First-principles data

amorphous Al0.67B0.33O1.018N0.321 by r²SCAN+rVV10 (remark: a learned potential made the glass) -> harmonic specific heat at 500 K 1.08 J/g·K, harmonic specific heat at 600 K 1.15 J/g·K